DFT (r2SCAN) gives monoclinic Ag2(HF)2(HF2)F2 [C2/c] a heat of formation of -1.45 eV atom⁻¹.

WC gives trigonal BaSn2Te3 [P-3m1] (P3m1-type order, 17% pairs of dissimilar atoms) (remark: doubtful: it includes the strain energy of another functional's geometry) a heat of formation of -0.74 eV atom⁻¹.

LAK gives tetragonal WNi3In2 [P4/mmm] (remark: doubtful: it includes the strain energy of another functional's geometry) a heat of formation of 0.15 eV atom⁻¹.

DFT (r2SCAN) gives Ca2CrN2 [C2/m] a heat of formation of -0.90 eV atom⁻¹.